{"compound": "I4/mmm TiAl3(101) on Im-3m Fe(110)", "method": "r²SCAN+rVV10", "interface separation energy [J/m²]": 4.11, "d_min (film–substrate) [Å]": 2.38, "contact potential across the interface [eV]": -0.54}
{"compound": "film of NbN(101̄0) [P6̄m2] on Er(101̄0) [P6₃/mmc]", "method": "r²SCAN+rVV10", "interface separation energy [J/m²]": 3.44, "d_min (film–substrate) [Å]": 2.14, "contact potential across the interface [eV]": 1.99}
{"compound": "film of GaN(112̄0) [P6₃mc] on Ta₃N₅(110) [Cmcm]", "method": "r²SCAN+rVV10", "interface separation energy [J/m²]": 1.67, "d_min (film–substrate) [Å]": 1.93, "interface dipole potential [eV]": 0.542}
{"compound": "film of KMgH₃(100) [Pm3̄m] on ZnSe(100) [F4̄3m], coincidence cell 2", "method": "r²SCAN+rVV10", "interface separation energy [J/m²]": 1.11, "d_min (film–substrate) [Å]": 1.58, "interface dipole potential [eV]": -2.92}